First-principles data

NbRh4Al5 (P4/mmm) by r²SCAN → unit cell volume 138.9 Å³, number of formula units Z 1, volume per atom 13.89 Å³
La$_{4}$GeP$_{2}$Se (Cmmm, no. 65) by GGA-PBEsol → unit cell volume 441.7 Å³, number of atoms in the cell 16, volume per atom 27.61 Å³
Pd$_{6}$MnSc (P4/mmm, no. 123) by r²SCAN → unit cell volume 122.3 Å³, number of formula units Z 1
Bi$_{2}$ZrTi$_{3}$P$_{2}$ (P3m1, no. 156) by HSE → unit cell volume 153.5 Å³, number of formula units Z 1
PtNaB (Cmce, no. 64) by r²SCAN → unit cell volume 434.4 Å³, number of atoms in the cell 24, volume per atom 18.10 Å³
TlNi$_{5}$P (P4/mmm, no. 123) by r²SCAN → unit cell volume (7 atoms) 87.00 Å³
MoWS$_{2}$Se$_{2}$ (P3m1, no. 156) by PBE+D3(BJ) → unit cell volume 222.3 Å³, number of formula units Z 2
Au$_{2}$Fe (C2/m, no. 12) by r²SCAN → unit cell volume 191.0 Å³, number of atoms in the cell 12
FeLiF$_{3}$ (P2$_{1}$3, no. 198) by MACE-MPA-0 (machine-learned potential) → unit cell volume (Z = 4) 229.3 Å³
Y2Pt4PbGa (#164) by r²SCAN → unit cell volume 159.9 Å³, number of atoms in the cell 8
δ-NaAsSe$_{2}$ by GGA-PBE → unit cell volume (Z = 16) 1794 Å³
In$_{4}$WHf (F-43m, no. 216) by r²SCAN → unit cell volume 500.6 Å³, number of formula units Z 4, volume per atom 20.86 Å³
Cs2BaU2O7 (I4/mmm) by r2SCAN+U → unit cell volume 461.5 Å³, number of formula units Z 2
Cs3SbS4 (Cmc21) by r²SCAN → unit cell volume (Z = 4) 1215 Å³
In$_{2}$Au$_{4}$Ba (I4/mmm, no. 139) by r²SCAN → unit cell volume 315.0 Å³, number of formula units Z 2
LuZnSi (I41md) by r²SCAN → unit cell volume 222.2 Å³, number of atoms in the cell 12
Al$_{2}$GaAsSb$_{2}$ (P3m1, no. 156) by PET-OMat-S (machine-learned potential) → unit cell volume (Z = 1) 167.0 Å³
Al$_{4}$Co$_{2}$Mn (R-3m, no. 166) by r²SCAN → unit cell volume (hexagonal axes) 277.2 Å³, number of formula units Z 3
C16 FeZr$_{2}$ by r²SCAN → unit cell volume 222.8 Å³, number of formula units Z 4, volume per atom 18.57 Å³
MoTe$_{3}$O$_{9}$ (P2$_{1}$, no. 4) by r2SCAN+rVV10 → unit cell volume (Z = 2) 374.9 Å³, volume per atom 14.42 Å³
Zr4CuAs (I422) by r²SCAN → unit cell volume 233.5 Å³, number of atoms in the cell 12
CuPd$_{3}$ (Pmmm, no. 47) by r2SCAN+SOC → unit cell volume (Z = 1) 56.67 Å³
ordered Ta$_{0.5}$Nb$_{1.5}$GaC (P3m1, no. 156) by r²SCAN → unit cell volume 115.0 Å³, number of atoms in the cell 8, volume per atom 14.38 Å³
ordered Mg$_{0.5}$Zn$_{0.5}$SnAs$_{2}$ (Fmm2, no. 42) by SevenNet-0 (machine-learned potential) → unit cell volume 879.2 Å³, number of atoms in the cell 32